When BaAc2PtO5 (P4/mbm) is calculated with r2SCAN meta-GGA, the convex hull distance ΔE_hull is 0.0 meV atom⁻¹, the cohesive energy Ec is 6.06 eV per atom, the crystallographic density Dx is 9.45 g/cc and the ΔEf with SOC is -2.836 eV per atom.
When Tl2Ac2PaS6 (C2/m) is calculated with r²SCAN+rVV10, the valence band effective density of states Nv at 300 K is 8.1e+20 per cm³, the energy separation to the next valence band of the same spin is 1.76 eV and the energy distance to the opposite-spin VBM is 1.70 eV.
We ran OFR2 on Zr6AgSn (Pm-3) and found that its enthalpy of formation is -0.24 eV per atom.
We ran r2SCAN meta-GGA on BaAg2BSe4 (I-42m) and found that its electric field gradient Vzz at Ag is 7.04 ×10²¹ V/m², its η of the EFG at Ag is 0.00, its electric field gradient Vzz at Ba is -1.83 ×10²¹ V/m², its η of the EFG at Ba is 0.00, its magnitude of CQ(Ba) is 10.5 MHz and its highest nuclear quadrupole resonance frequency of barium is 5.23 MHz.
We ran HSE03 on graphite (C) (P63/mmc) and found that its theoretical bandgap energy is 0.00 eV. In the lab, it shows a band gap of 0.0 eV (graphite, 0 K).
When Sc6TeO12 (R-3) is calculated with r2SCAN meta-GGA, the nearest-neighbour Te–O distance is 1.92 Å and the nearest-neighbour Sc–O distance is 2.04 Å.
When tetragonal TlSe (I4/mcm) is calculated with OFR2, the enthalpy of formation is -0.32 eV per atom. As measured, it has a formation enthalpy of -61.3 kJ/mol (298 K).
We ran the study of doping limits (r²SCAN, against HSE06's band edges) on CuGeSiP3 (Cc) and found that its Fermi-level limit for hole doping, measured upward from the top of the valence band is -0.51 eV and its E_CBM − E_pin for n-type doping is -0.29 eV.
We ran r2SCAN meta-GGA on Cs2RhCl2F4 (I4/mmm) and found that its basal-plane hole effective mass is 6.1 m0 and its hole mass parallel to the c-axis is 4.4 m0.
When alpha-NaTiO(PO4) is calculated with r2SCAN meta-GGA, the convex hull distance ΔE_hull is 0.0 meV atom⁻¹, the cohesive energy Ec is 5.73 eV per atom and the crystallographic density Dx is 3.35 g/cc.
When free holes in Pt3Ga7 (Im-3m) is calculated with HSE06 with spin–orbit coupling, the Seebeck coefficient S at T = 600 K and doping concentration 1e+18 cm⁻³ is -1 μV/K, the Seebeck coefficient S at T = 600 K and doping concentration 1e+19 cm⁻³ is -1 μV/K, the Seebeck coefficient S at T = 600 K and doping concentration 1e+20 cm⁻³ is -2 μV/K and the Seebeck coefficient S at T = 600 K and doping concentration 1e+21 cm⁻³ is -6 μV/K.
When Nb2VW (P4/mmm) is calculated with DFT (PBEsol), the crystallographic density Dx is 10.96 g/cc, the avg. NN distance rNN is 2.739 Å, the lattice constant a is 3.175 Å, the c-axis lattice parameter is 6.322 Å and the average W-site bond length (8 nearest neighbors) is 2.758 Å.
When Mn3Al4Cr2O12 (C2/m) is calculated with r²SCAN+U, the theoretical bandgap energy is 3.31 eV.
When La6CBi3 (P21/c) is calculated with r²SCAN+rVV10, the bismuth 6s band centre (filled states only, Fermi level at zero) is -10.83 eV, the Bi 6p electron count per atom (filled states) is 3.6 and the bismuth 6p band centre (filled states only, Fermi level at zero) is -2.40 eV.
When Sr4PtZr3O12 (P-1) is calculated with r2SCAN meta-GGA, the band center of the strongest IR absorption is 543 cm-1, the intensity of the strongest IR band is 3412 km/mol, the IR intensity summed over all modes is 24295 km/mol and the highest longitudinal-optic (LO) polar mode frequency is 729 cm-1.
We ran r2SCAN meta-GGA on SrMgPt (P4/nmm) and found that its lightness (L*) is 83, its a* (CIELAB colour) is -1, its b* (CIELAB color) is 24 and its chroma C* is 24.
When CaZn10Ga2 (Fmmm) is calculated with r2SCAN meta-GGA, the electric field gradient Vzz at Ca is -0.63 ×10²¹ V/m², the η of the EFG at Ca is 0.01, the magnitude of CQ(Ca) is 0.623 MHz, the highest nuclear quadrupole resonance frequency of calcium is 0.133 MHz, the electric field gradient Vzz at Ga is -2.61 ×10²¹ V/m² and the η of the EFG at Ga is 0.57.
When MnFeTi(PO4)3 (R3c) (at T = 300 K) is calculated with r²SCAN+U, the 3rd-order/2nd-order force ratio in percent for thermal displacements with classical statistics is 13, the percent 4-phonon contribution to τ⁻¹ of heat-carrying phonons is 19 and the percentage of lattice thermal conductivity from wave-like tunnelling is 27.
When TiNb5 (C2/m) is calculated with r2SCAN meta-GGA, the elastic constant C46 is -5.6 GPa.
We ran PET-OMAD-S (machine-learned potential) on Ni2GeSi (P21/m) (+1% (001) biaxial strain) and found that its strain-induced change in total energy is 1.795 meV atom⁻¹ and its mean in-plane normal stress in the tension-positive convention is 2.281 GPa.
We ran SevenNet-l3i5 (machine-learned potential) on YNiHgSi2 (I-4m2) and found that its V/N is 17.8 Å3/atom.
We ran HSE06 hybrid DFT on K2AgSb (Cmcm) and found that its high-frequency dielectric constant ε∞ is 6.35, its RI is 2.52, its Δn is 0.472, its reflectivity below the band gap is 0.187 and its electronic contribution to the polarizability is 20.4 Å³ per formula unit.
We ran r²SCAN with HSE06 band edges on Sb on Ge's site in alpha-cristobalite GeO2 (P41212) and found that its PL band width W(300 K) for hole capture by the 0 state is 0.75 eV.
When free holes in ZrRu3C (Pm-3m) is calculated with r²SCAN with spin–orbit coupling (remark: The undoped crystal's own electrons and holes change the coefficient by 10 μV/K or more up to 10²¹ per cm³ at 300 K, up to 10²¹ at 600 K and up to 10²¹ at 900 K, and the second set's often at heavier doping and lower temperature too. Those values hang on the overlap, and on giving electrons and holes the same relaxation time. r2SCAN can close a real gap. HSE06 gives these bands no gap), the Seebeck coefficient S at T = 600 K and doping concentration 1e+18 cm⁻³ is 1 μV/K, the Seebeck coefficient S at T = 600 K and doping concentration 1e+19 cm⁻³ is 1 μV/K, the Seebeck coefficient S at T = 600 K and doping concentration 1e+20 cm⁻³ is 1 μV/K and the Seebeck coefficient S at T = 600 K and doping concentration 1e+21 cm⁻³ is 1 μV/K.